First-principles data

SrLa2ZrO6 (R3) was studied in SevenNet-l3i5 (machine-learned potential), where its lowest optical phonon at the zone centre (negative if imaginary) equals 103.5 cm⁻¹.

Within r²SCAN, cubic PdTaF₆ (Fm-3m) is found to have a lattice constant a of 8.582 Å, a density of 4.218 g/cm³ and a mean distance to the nearest neighbour of 1.967 Å.

trigonal BiAlTeO₆ (P312) (T = 300 K) was studied in r²SCAN, where its lattice thermal conductivity (a) equals 7.4 W/(m K), its lattice thermal conductivity (b) equals 7.4 W/(m K) and its lattice thermal conductivity (c) equals 5.3 W/(m K).

Within PBEsol, trigonal K₄SeSO₆ (P3m1) (biaxial ε∥ = -2%, (0001) plane) is found to have a static dielectric constant of 9.

Within r²SCAN, the (110) surface of FeSb2 (Pnnm) (ending in Sb over Sb and 2 Fe) is found to have a work function of 4.6 eV.

Within SevenNet-0 (machine-learned potential), CaNiZn4 (P-6m2) is found to have a lowest optical phonon at the zone centre (negative if imaginary) of 50.07 cm⁻¹.

Within r²SCAN, the (0 0 1) facet of monoclinic BaMoO₄ (barium molybdate(VI)) (C2/m) (top layer O (out of BaO₃), then O, from the bulk band edges) is found to have a surface ionization energy of 7.8 eV.

Sr4NF5 (Immm) was studied in r²SCAN, where its mean Bader charge (Sr) equals 1.59 e, its mean Bader charge (N) equals -2.00 e and its mean Bader charge (F) equals -0.87 e.

Within PBEsol, Si3P4 (Fd-3m) is found to have a calculated band gap of 0.0 eV.

SrPtSn2Ge (I4mm) was studied in r²SCAN, where its elastic constant C33 equals 120.3 GPa, its elastic constant C44 equals 33.59 GPa, its Poisson's ratio (Hill average) equals 0.315, its longitudinal speed of sound in a polycrystal equals 3.796 km/s, its transverse speed of sound in a polycrystal equals 1.973 km/s and its elastic Debye temperature equals 227.3 K.

BiOBr monolayer contacted by Ti₃C₂Cl₂ was studied in r²SCAN+rVV10 with HSE06 band edges (remark: this method failed a lab check: a barrier's change between two contacts, against spectra), where its hole barrier equals 3.23 eV.

Within PBEsol, orthorhombic Hf₂Ti₂CN (Cmmm) is found to have a formation energy of -1.0 eV per atom.

Within r²SCAN+rVV10, tetragonal CsCaHCl₂ (P4/mmm) is found to have a formation energy of -2.0 eV per atom.

tetragonal TiAl (titanium monoaluminide) (P4/mmm) (in the MnAl lattice) was studied in PBEsol+SOC, where its density of states within about 0.2 eV of the Fermi level equals 0.861 states/eV per atom.

Within r²SCAN with HSE06 band edges, nitrogen incorporated on the sulfur sublattice (N(S)) in rhombohedral MgS (magnesium monosulfide) (R3m) (site 3a: 0 0 0.08) is found to have a transition level below conduction band (+3/+2) of 4.24 eV, a transition level above valence band (0/-1) of 1.37 eV and a transition level below conduction band (0/-1) of 3.16 eV.

Within r²SCAN+SOC, valence-band holes in tetragonal CaSn₂S₃ (I4/mmm) (remark: The undoped crystal's own electrons and holes change the coefficient by 10 μV/K or more up to 10¹⁹ per cm³ at 600 K and up to 10¹⁹ at 900 K, and the second set's often at heavier doping and lower temperature too. Those values hang on the gap, and on giving electrons and holes the same relaxation time. r2SCAN usually makes a gap too narrow. HSE06 gives these bands a gap of 0.47 eV) is found to have a Seebeck coefficient at 300 K (doping 1e+18 per cm³) of 366 μV/K, a Seebeck coefficient at 300 K (doping 1e+19 per cm³) of 184 μV/K and a Seebeck coefficient at 300 K (doping 1e+20 per cm³) of 61 μV/K.

Within r²SCAN+rVV10, the (1 0 1) facet of orthorhombic La₂Te (Pnma) (remark: perhaps lowered by a distortion) is found to have a surface energy of 0.7 J/m².

tetragonal Ta₅V (P4/mmm) (+3% strain applied along the [110] axis) was studied in HISS, where its volume equals 17 Å³ per atom.

orthorhombic CdBeSe₂ (Pna2₁) was studied in r²SCAN+rVV10, where its net magnetic moment equals 0.0 μB per atom.

The (001) surface of LaInTe (P4/nmm) was studied in r²SCAN+rVV10, where its work function equals 3.8 eV.

Cd2Sn2Sb3P (C2) was studied in HSE06+SOC, where its mean electron effective mass equals 0.04 electron masses.

monoclinic Ag₃SnP₇ (P2₁/m) (T = 300 K) was studied in r²SCAN, where its median free path (heat carriers) equals 82 nm, its median speed (heat carriers) equals 2.4 km/s and its median lifetime (heat carriers) equals 28 ps.

The (10-11) facet of trigonal Fr₂BiF₆ (P-3m1) (7.6 Å thin film) was studied in PBEsol, where its calculated band gap equals 0.0 eV.

MgPt7 (Fm-3m) was studied in anisotropic Eliashberg theory in r²SCAN, where its superconducting temperature by anisotropic Eliashberg theory in r2SCAN equals 0.7 K.